First-principles data

- tetragonal TiCuAl₂ (space group No. 123): PBEsol+DMFT electronic specific heat coefficient C_el/T 4.772 mJ/(mol K²)
- cubic ScZrRh₂ (space group No. 225): DFT-PBEsol minimum optical phonon frequency ω_min at the Γ point (imaginary modes negative) 125.2 cm^-1, linear CTE α_avg (300 K) 9.595 ×10⁻⁶ K⁻¹, heat-capacity-weighted average of the mode Grüneisen parameters at 300 K 1.998, heat capacity at 300 K under constant pressure 98.84 J/(mol K), S_298.15 145.44 J/(mol K)